{"formula": "baddeleyite-type HfO₂", "case": "substitutional C on the O site", "xc": "HSE06", "remark": "shallow levels aren't counted", "lowest stable charge [e]": -2}